Task: estimate the SevenNet-0 (machine-learned potential) result for Pb6Se5Te in P3m1.
Answer: unit-cell volume 463.1 Å³ and number of formula units Z 1

Q: What does r2SCAN give for CoMn2S4 in Imma?
A: The cell volume is 486.6 Å³, the number of atoms in the cell is 28 and the volume per atom is 17.38 Å³.

Task: estimate the SevenNet-0 (machine-learned potential) result for Cu3AgBi2O8 in P-1.
Answer: unit-cell volume 173.0 Å³, number of atoms in the cell 14 and volume per atom 12.35 Å³

Task: estimate the r2SCAN result for AlO₈ReW in P2₁/m.
Answer: volume of the unit cell 318.6 Å³ and number of formula units Z 2